We ran PET-MAD-S 1.6 (machine-learned potential) on orthorhombic Ag3Sn5 (space group #47) and found that its cell volume (8 atoms) is 184.2 Å³ and its volume per atom is 23.03 Å³.
When tetragonal PbTiO3 (space group #99) is calculated with PET-MAD-S 1.6 (machine-learned potential), the cell volume V (5 atoms) is 65.42 Å³.
When orthorhombic PbAl2SnO6 (space group #38) is calculated with PBEsol, the conventional cell volume (20 atoms) is 225.5 Å³ and the volume per atom is 11.27 Å³.
When orthorhombic Co2Al13Cd (space group #38) is calculated with WC, the conventional cell volume is 516.1 Å³ and the number of formula units Z is 2.
We ran GFN1-xTB (tight binding) on ramsdellite-type TiO2 and found that its cell volume V is 118.0 Å³ and its number of atoms in the cell is 12.
We ran r²SCAN on monoclinic CoPt3Cu3Ni (space group #5) and found that its cell volume V is 206.6 Å³, its number of formula units Z is 2 and its volume per atom is 12.92 Å³.
We ran r²SCAN on tetragonal La4NiB14 (space group #128) and found that its unit cell volume (Z = 2) is 443.5 Å³.
We ran TM on cubic LaPo (space group #225) and found that its unit cell volume (Z = 4) is 284.2 Å³.